Calculations on NdZnAsO (space group P4/nmm, #129) with DFT-PBEsol yield a cell volume V (Z = 2) of 138.4 Å³.
With r²SCAN+rVV10, we obtain for SrAg2F4 (space group P4/nmm, #129) a cell volume V of 201.3 Å³ and a number of formula units Z of 2.
Calculations on dinickel boride (space group I4/mcm, #140) with BEEF-vdW yield a cell volume V of 106.4 Å³ and a number of formula units Z of 4.
Calculations on HfTa4 (space group C2/m, #12) with hybrid DFT (HSE06) yield a cell volume V of 189.3 Å³ and a number of formula units Z of 2.
Calculations on Ba3Au2 (space group R-3, #148) with DFT-PBEsol yield a cell volume V (hexagonal axes) of 1613 Å³ and a number of formula units Z of 9.
With hybrid DFT (HSE06), we obtain for β-Ga2Se3 (space group Cc) a cell volume V of 509.0 Å³, a number of formula units Z of 4 and a volume per atom of 25.45 Å³.
Calculations on La4AsPBr4 (space group C2/m, #12) with r²SCAN+D3(BJ)-ATM yield a cell volume V of 643.7 Å³, a number of formula units Z of 2 and a volume per atom of 32.19 Å³.
Calculations on caesium tetraiodocadmate (space group C222_1, #20) with r²SCAN+rVV10 yield a cell volume V (28 atoms) of 1349 Å³.
Calculations on Pb4At5I3 (space group Cm, #8) with rVV10 yield a cell volume V (Z = 2) of 1064 Å³.
Calculations on Zn6SSe4Te (space group P3m1) with r²SCAN+rVV10 yield a cell volume V (Z = 1) of 274.0 Å³.
With DFT (r2SCAN), we obtain for RbLu(SeO3)2 (space group P6_3mc, #186) a cell volume V (Z = 2) of 354.8 Å³.
Calculations on Ti6MoSb2 (space group P-62m, #189) with PET-OMat-S (machine-learned potential) yield a cell volume V of 164.2 Å³ and a number of formula units Z of 1.
Calculations on ScCrF5 (space group P-1) with r²SCAN+U yield a cell volume V (14 atoms) of 209.6 Å³.
Calculations on CsAgH4SO5 (space group Cm) with DFT-PBE yield a cell volume V of 362.0 Å³ and a number of formula units Z of 2.
With DFT-PBEsol, we obtain for La2Ni2GaAs (space group Imm2, #44) a cell volume V of 244.3 Å³ and a number of atoms in the cell of 12.
With DFT (r2SCAN), we obtain for Cs2CaF4 (space group I4/mmm) a cell volume V of 299.9 Å³ and a number of atoms in the cell of 14.
With DFT (LDA), we obtain for GaBAs2 (space group P-4m2) a cell volume V of 70.05 Å³ and a number of atoms in the cell of 4.
Calculations on Ru2AlGa3 (space group C2, #5) with DFT (r2SCAN) yield a cell volume V of 166.8 Å³, a number of formula units Z of 2 and a volume per atom of 13.90 Å³.
Calculations on Ba2LuH3O2 (space group Cccm, #66) with DFT (r2SCAN) yield a cell volume V (32 atoms) of 530.2 Å³ and a volume per atom of 16.57 Å³.
Calculations on delafossite AgRhO2 (space group R-3m, #166) with DFT-PBEsol yield a cell volume V (hexagonal axes) of 150.7 Å³ and a number of formula units Z of 3.
With DFT-PBEsol, we obtain for MnWB (space group P4/mbm, #127) a cell volume V (12 atoms) of 125.5 Å³.
Calculations on Li14MnCuO9 (space group P3, #143) with PET-OMat-S (machine-learned potential) yield a cell volume V (Z = 1) of 236.0 Å³.
With PBE+U, we obtain for LiCrAs2O7 (space group C2, #5) a cell volume V (22 atoms) of 263.8 Å³.
With hybrid DFT (HSE06), we obtain for Mg4ZnO5 (space group Cmc2_1, #36) a cell volume V of 473.2 Å³ and a number of formula units Z of 4.